- CuLuS2 [Pnma, no. 62]: r2SCAN meta-GGA rms displacement along one axis at 0 K (Lu) 0.034 Å, rms displacement along one axis at 0 K (Cu) 0.055 Å, rms displacement along one axis at 0 K (S) 0.050 Å